Simulation summary

We ran r²SCAN on YPt7Si2 (I4/mmm, no. 139) and found that its elastic tensor component C11 is 294 GPa, its elastic tensor component C12 is 196 GPa, its elastic tensor component C13 is 145 GPa, its elastic tensor component C33 is 320 GPa, its elastic tensor component C44 is 55.0 GPa and its elastic tensor component C66 is 129 GPa.

We ran r²SCAN+rVV10 on Ca4Au2Bi5 (P2/m, no. 10) and found that its Fermi-level density of states is 0.38 per eV per atom.

We ran r²SCAN+rVV10 on MgN2Cl2 (C2/m, no. 12) and found that its electron effective mass along the b axis is 1.6 mₑ and its me* along a is 1.9 mₑ.

When BaAl2Cl8 (P2/c) is calculated with r²SCAN+rVV10, the specific heat at constant volume at 298 K is 0.519 J/(g K).

When an antimony(0001) [R-3m]/BaSiN2(010) [Cmce] junction is calculated with r²SCAN+rVV10, the d_min (film–substrate) is 3.67 Å and the dipole-induced potential shift at the interface is 2.41 eV.

We ran WC on Y3InS6 (R3, no. 146) and found that its ΔHf is -1.73 eV atom⁻¹.

When CoIr3 (P-6m2, no. 187) is calculated with r²SCAN, the volume dependence of the magnetic moment, ∂ln m/∂ln V is 1.02 and the hydrostatic bulk modulus is 326 GPa.

When C10H12N4O3 (P21, no. 4) is calculated with r²SCAN+rVV10, the ΔHf is -0.20 eV atom⁻¹.

When LaPd2Al9 (I41/amd) is calculated with r²SCAN, the mean atoms-in-molecules (AIM) charge on La is 1.34 e, the mean atoms-in-molecules (AIM) charge on Pd is -3.02 e and the mean atoms-in-molecules (AIM) charge on Al is 0.52 e.

We ran HSE06 on PbTa3(PO4)6 (R3, no. 146) and found that its magnitude of the largest Pb magnetic moment within atomic spheres is 0.22 μ_B.

We ran r²SCAN+rVV10 with HSE06 band edges on a Sn dopant on an In site (Sn_In) in ordered In0.75Al0.25Sb (I-42m, no. 121) (4d site at (0, 0.5, 0.25)) and found that its (+1/0) donor level above the valence band is 0.83 eV and its (+1/0) donor level below the conduction band is 0.00 eV.

When a Pr dopant on a Sr site (Pr_Sr) in Sr2Zr3O8 (C2/m, no. 12) is calculated with r²SCAN with HSE06 band edges (remark: further charges may be stable), the PL FWHM (300 K, hole capture, initial charge 0) is 0.63 eV.